First-principles data

Mn2 Re1 Rh3(0 0 1) surface [P4/mmm, tetragonal] was studied in PET-MAD, where its transition-state energy for splitting N2 by a learned potential, which relaxed the structures equals -2.31 eV, its adsorption energy of whole N2 by a learned potential, which relaxed the structures equals -2.74 eV and its energy of N2's fragments side by side by a learned potential, which relaxed the structures equals -3.27 eV.